{"compound": "TaPd12In3", "space_group": "P4/mmm", "system": "pair: In Ta", "method": "PET-MAD, in a cluster expansion on structures that the potential relaxed and DFT didn't", "ordering energy ΔE_ord (CE trained on ML potential energies) [meV/atom]": -10}